Computed values

1. cubic ScZr7 [Fm-3m]: r2SCAN partial DOS of Sc 3d states at EF per eV and Sc atom 0.82, partial DOS of Zr 4d states at EF per eV and Zr atom 1.25
2. orthorhombic Cs3Ti2Br9 [Cmc2_1]: r2SCAN+U+rVV10 ΔE_hull 0.0 meV/atom, ρ_calc 4.33 g/cm^3
3. R-3m Bi2GeTe4 (0001) on R-3m SrUO4 (01-12): r2SCAN+rVV10 with HSE06 band edges valence band step from SrUO4 to Bi2GeTe4 1.71 eV
4. tetragonal Co2ZnSi2 [P4/mbm]: HSE06 (remark: doubtful: it includes the strain energy of another functional's geometry) ΔHf -0.1 eV atom⁻¹
5. tetragonal RhPt2Sn [P4/mmm], under uniaxial strain of +2.4% in the [110] direction, other dimensions fixed: PET-OMat-S (machine-learned potential) wavenumber of the lowest-lying optical phonon at the Brillouin zone centre (negative if imaginary) 81.69 1/cm
6. monoclinic Sc2Mn2GeSiC [Cm]: r2SCAN elastic constant C46 4.2 GPa
7. monoclinic V3SBr4Cl3 [Cm]: r2SCAN+U+rVV10 ΔE_hull 34 meV/atom, ρ_calc 3.83 g/cm^3
8. ScFe2Si2 [Pbcm], (111) surface: r2SCAN surface energy γ 2.0 J m-2